First-principles data

| Formula | Space group | Method | Remark | Result |
|---|---|---|---|---|
| cesium silver selenide CsAgSe4 | P212121 | r2SCAN+rVV10 shifted to the HSE06 gap | - | theoretical energy difference ΔE (absorption onset minus band gap) 0.06 eV; photon energy at which the direct absorption coefficient reaches 10 μm⁻¹ 2.27 eV; α_dir(589 nm) 0.00 per μm; ideal solar cell efficiency for a 0.5 μm thick absorber with direct absorption only 19.5 % |
| cesium beryllium scandium telluride CsBeScTe3 | Cmcm | r2SCAN+rVV10 shifted to the HSE06 gap | - | theoretical energy difference ΔE (absorption onset minus band gap) 0.08 eV; photon energy at which the direct absorption coefficient reaches 10 μm⁻¹ 2.37 eV; α_dir(589 nm) 3.9 per μm; ideal solar cell efficiency for a 0.5 μm thick absorber with direct absorption only 26.8 % |
| lutetium magnesium vanadium sulfide Lu3Mg2VS8 | R-3m | r2SCAN shifted to the HSE06 gap | - | theoretical energy difference ΔE (absorption onset minus band gap) 0.21 eV; photon energy at which the direct absorption coefficient reaches 10 μm⁻¹ 4.10 eV; α_dir(589 nm) 0.00 per μm; ideal solar cell efficiency for a 0.5 μm thick absorber with direct absorption only 14.7 % |
| Au2Ca6ClN3 | P-3m1 | r2SCAN shifted to the HSE06 gap | - | theoretical energy difference ΔE (absorption onset minus band gap) 0.17 eV; photon energy at which the direct absorption coefficient reaches 10 μm⁻¹ 1.97 eV; α_dir(589 nm) 17 per μm; ideal solar cell efficiency for a 0.5 μm thick absorber with direct absorption only 26.6 % |
| rhombohedral Br3CsGe | - | r2SCAN+rVV10 shifted to the HSE06 gap | - | theoretical energy difference ΔE (absorption onset minus band gap) 0.12 eV; photon energy at which the direct absorption coefficient reaches 10 μm⁻¹ 2.50 eV; α_dir(589 nm) 5.7 per μm; ideal solar cell efficiency for a 0.5 μm thick absorber with direct absorption only 28.2 % |
| AgBr2SSb | Cmcm | r2SCAN+rVV10 shifted to the HSE06 gap | - | theoretical energy difference ΔE (absorption onset minus band gap) 0.45 eV; photon energy at which the direct absorption coefficient reaches 10 μm⁻¹ 2.67 eV; α_dir(589 nm) 2.1 per μm; ideal solar cell efficiency for a 0.5 μm thick absorber with direct absorption only 22.1 % |
| aluminum americium bromide Al2AmBr8 | P2/c | r2SCAN+rVV10 shifted to the HSE06 gap | - | theoretical energy difference ΔE (absorption onset minus band gap) 0.42 eV; photon energy at which the direct absorption coefficient reaches 10 μm⁻¹ 6.81 eV; α_dir(589 nm) 0.00 per μm; ideal solar cell efficiency for a 0.5 μm thick absorber with direct absorption only 4.8 % |
| potassium promethium holmium telluride K2PmHoTe4 | P2/m | r2SCAN+rVV10 shifted to the HSE06 gap | 4f levels left out | theoretical energy difference ΔE (absorption onset minus band gap) 0.85 eV; photon energy at which the direct absorption coefficient reaches 10 μm⁻¹ 2.84 eV; α_dir(589 nm) 0.094 per μm; ideal solar cell efficiency for a 0.5 μm thick absorber with direct absorption only 8.5 % |
| As4Ga2MgSi | I-42m | r2SCAN shifted to the HSE06 gap | - | theoretical energy difference ΔE (absorption onset minus band gap) 0.12 eV; photon energy at which the direct absorption coefficient reaches 10 μm⁻¹ 2.61 eV; α_dir(589 nm) 4.5 per μm; ideal solar cell efficiency for a 0.5 μm thick absorber with direct absorption only 27.0 % |
| potassium cerium scandium sulfide K4Ce3ScS8 | R-3m | r2SCAN+rVV10 shifted to the HSE06 gap | - | theoretical energy difference ΔE (absorption onset minus band gap) 0.16 eV; photon energy at which the direct absorption coefficient reaches 10 μm⁻¹ 5.24 eV; α_dir(589 nm) 0.00 per μm; ideal solar cell efficiency for a 0.5 μm thick absorber with direct absorption only 6.1 % |
| Hg2ILiO6 | R-3 | r2SCAN shifted to the HSE06 gap | - | theoretical energy difference ΔE (absorption onset minus band gap) 1.07 eV; photon energy at which the direct absorption coefficient reaches 10 μm⁻¹ 3.60 eV; α_dir(589 nm) 0.00 per μm; ideal solar cell efficiency for a 0.5 μm thick absorber with direct absorption only 3.2 % |
| BaMn3O24Sr7Ti5 | Cm | r2SCAN+U shifted to the HSE06 gap | - | theoretical energy difference ΔE (absorption onset minus band gap) 0.44 eV; photon energy at which the direct absorption coefficient reaches 10 μm⁻¹ 2.89 eV; α_dir(589 nm) 0.0073 per μm; ideal solar cell efficiency for a 0.5 μm thick absorber with direct absorption only 11.4 % |
| lead europium iodide Pb2EuI6 | R-3m | r2SCAN+rVV10 shifted to the HSE06 gap | - | theoretical energy difference ΔE (absorption onset minus band gap) 0.58 eV; photon energy at which the direct absorption coefficient reaches 10 μm⁻¹ 5.08 eV; α_dir(589 nm) 0.00 per μm; ideal solar cell efficiency for a 0.5 μm thick absorber with direct absorption only 6.7 % |
| YMoN3 | Pmc21 | r2SCAN shifted to the HSE06 gap | - | theoretical energy difference ΔE (absorption onset minus band gap) 0.86 eV; photon energy at which the direct absorption coefficient reaches 10 μm⁻¹ 3.10 eV; α_dir(589 nm) 0.00 per μm; ideal solar cell efficiency for a 0.5 μm thick absorber with direct absorption only 5.6 % |
| bismuth indium sulfide Bi3InS6 | R3m | r2SCAN+rVV10 shifted to the HSE06 gap | - | theoretical energy difference ΔE (absorption onset minus band gap) 0.48 eV; photon energy at which the direct absorption coefficient reaches 10 μm⁻¹ 2.38 eV; α_dir(589 nm) 2.2 per μm; ideal solar cell efficiency for a 0.5 μm thick absorber with direct absorption only 20.6 % |
| rubidium cerium uranium selenide Rb2Ce2USe6 | C2/m | r2SCAN+rVV10 shifted to the HSE06 gap | - | theoretical energy difference ΔE (absorption onset minus band gap) 0.16 eV; α_dir(589 nm) 0.00 per μm; ideal solar cell efficiency for a 0.5 μm thick absorber with direct absorption only 5.8 % |
| BaLaNiO6Ru | I-4 | r2SCAN+U shifted to the HSE06 gap | - | theoretical energy difference ΔE (absorption onset minus band gap) 0.08 eV; photon energy at which the direct absorption coefficient reaches 10 μm⁻¹ 2.89 eV; α_dir(589 nm) 0.00 per μm; ideal solar cell efficiency for a 0.5 μm thick absorber with direct absorption only 9.4 % |
| RbAgRuCl6 | C2 | r2SCAN+rVV10 shifted to the HSE06 gap | - | theoretical energy difference ΔE (absorption onset minus band gap) 0.05 eV; photon energy at which the direct absorption coefficient reaches 10 μm⁻¹ 1.60 eV; α_dir(589 nm) 4.4 per μm; ideal solar cell efficiency for a 0.5 μm thick absorber with direct absorption only 30.9 % |
| FrKTe5 | Cm | r2SCAN+rVV10 shifted to the HSE06 gap | - | theoretical energy difference ΔE (absorption onset minus band gap) 0.33 eV; photon energy at which the direct absorption coefficient reaches 10 μm⁻¹ 1.36 eV; ideal solar cell efficiency for a 0.5 μm thick absorber with direct absorption only 22.2 % |
| erbium actinium palladium selenide ErAcPdSe3 | P21/m | r2SCAN+rVV10 shifted to the HSE06 gap | 4f levels left out | theoretical energy difference ΔE (absorption onset minus band gap) 0.68 eV; photon energy at which the direct absorption coefficient reaches 10 μm⁻¹ 2.52 eV; α_dir(589 nm) 6.7 per μm; ideal solar cell efficiency for a 0.5 μm thick absorber with direct absorption only 15.4 % |
| B7Bi3O12 | P-1 | r2SCAN shifted to the HSE06 gap | - | theoretical energy difference ΔE (absorption onset minus band gap) 0.38 eV; photon energy at which the direct absorption coefficient reaches 10 μm⁻¹ 2.09 eV; ideal solar cell efficiency for a 0.5 μm thick absorber with direct absorption only 21.3 % |
| RuSeTe | Fdd2 | r2SCAN shifted to the HSE06 gap | - | theoretical energy difference ΔE (absorption onset minus band gap) 0.47 eV; photon energy at which the direct absorption coefficient reaches 10 μm⁻¹ 1.83 eV; α_dir(589 nm) 23 per μm; ideal solar cell efficiency for a 0.5 μm thick absorber with direct absorption only 21.9 % |
| rubidium silver molybdenum chloride RbAgMoCl6 | P312 | r2SCAN+U+rVV10 shifted to the HSE06 gap | - | theoretical energy difference ΔE (absorption onset minus band gap) 0.17 eV; photon energy at which the direct absorption coefficient reaches 10 μm⁻¹ 1.40 eV; α_dir(589 nm) 1.3 per μm; ideal solar cell efficiency for a 0.5 μm thick absorber with direct absorption only 22.7 % |
| rubidium lead uranium selenide Rb2Pb2USe6 | C2/m | r2SCAN+rVV10 shifted to the HSE06 gap | - | theoretical energy difference ΔE (absorption onset minus band gap) 0.52 eV; photon energy at which the direct absorption coefficient reaches 10 μm⁻¹ 2.38 eV; α_dir(589 nm) 0.18 per μm; ideal solar cell efficiency for a 0.5 μm thick absorber with direct absorption only 14.1 % |
| GeNa2O6Os | P1 | r2SCAN shifted to the HSE06 gap | - | theoretical energy difference ΔE (absorption onset minus band gap) 0.05 eV; photon energy at which the direct absorption coefficient reaches 10 μm⁻¹ 2.45 eV; α_dir(589 nm) 7.8 per μm; ideal solar cell efficiency for a 0.5 μm thick absorber with direct absorption only 25.1 % |
| NaScBr3 | P-1 | r2SCAN+rVV10 shifted to the HSE06 gap | - | theoretical energy difference ΔE (absorption onset minus band gap) 0.03 eV; photon energy at which the direct absorption coefficient reaches 10 μm⁻¹ 1.20 eV |
| cesium americium chloride CsAmCl3 | P4/mbm | r2SCAN+rVV10 shifted to the HSE06 gap | - | theoretical energy difference ΔE (absorption onset minus band gap) 0.13 eV; photon energy at which the direct absorption coefficient reaches 10 μm⁻¹ 2.94 eV; α_dir(589 nm) 0.00 per μm; ideal solar cell efficiency for a 0.5 μm thick absorber with direct absorption only 16.2 % |
| AsN4S4F5 | P21/m | r2SCAN+rVV10 shifted to the HSE06 gap | - | theoretical energy difference ΔE (absorption onset minus band gap) 0.46 eV; photon energy at which the direct absorption coefficient reaches 10 μm⁻¹ 2.67 eV; α_dir(589 nm) 0.00 per μm; ideal solar cell efficiency for a 0.5 μm thick absorber with direct absorption only 7.9 % |
| zinc indium sulfide Zn5In2S8 | I-4m2 | r2SCAN shifted to the HSE06 gap | - | theoretical energy difference ΔE (absorption onset minus band gap) 0.08 eV; photon energy at which the direct absorption coefficient reaches 10 μm⁻¹ 3.92 eV; α_dir(589 nm) 0.00 per μm; ideal solar cell efficiency for a 0.5 μm thick absorber with direct absorption only 8.4 % |
| copper scandium tin sulfide CuScSnS4 | Imma | r2SCAN shifted to the HSE06 gap | - | theoretical energy difference ΔE (absorption onset minus band gap) 0.03 eV; photon energy at which the direct absorption coefficient reaches 10 μm⁻¹ 2.12 eV; α_dir(589 nm) 8.1 per μm; ideal solar cell efficiency for a 0.5 μm thick absorber with direct absorption only 26.3 % |
| gadolinium tantalum chloride GdTa6Cl18 | R-3 | r2SCAN+rVV10 shifted to the HSE06 gap | - | theoretical energy difference ΔE (absorption onset minus band gap) 1.21 eV; photon energy at which the direct absorption coefficient reaches 10 μm⁻¹ 1.87 eV; α_dir(589 nm) 1.3 per μm; ideal solar cell efficiency for a 0.5 μm thick absorber with direct absorption only 3.4 % |
| Br4ClU | P-1 | r2SCAN+rVV10 shifted to the HSE06 gap | - | theoretical energy difference ΔE (absorption onset minus band gap) 0.41 eV; photon energy at which the direct absorption coefficient reaches 10 μm⁻¹ 3.50 eV; α_dir(589 nm) 0.00 per μm; ideal solar cell efficiency for a 0.5 μm thick absorber with direct absorption only 3.7 % |